{"formula": "CmBO3", "sg": "P21/c", "xc": "r2SCAN+rVV10", "volume of the conventional unit cell [Å³]": 225.0, "number of atoms in the cell": 20, "volume per atom [Å³]": 11.25}
{"formula": "Sn3IrRh2Zr3", "sg": "P-62c", "xc": "r2SCAN", "volume of the unit cell [Å³]": 344.7, "number of atoms in the cell": 18}